Within r²SCAN, Cs2Ge4O7 [P-3m1] is found to have an energy above the ground-state hull of 0.0 meV atom⁻¹, a cohesive energy of the solid of 4.59 eV per atom and a mass per unit volume of 4.55 g/cm³.
Within rev-vdW-DF2, In4Ga2Se5S [P3m1] (+2.4% uniaxial strain along [1-100], other dimensions held) (remark: doubtful: the gap is so narrow that the bands may be crossed or inverted) is found to have a calculated lowest direct bandgap of 0.060 eV.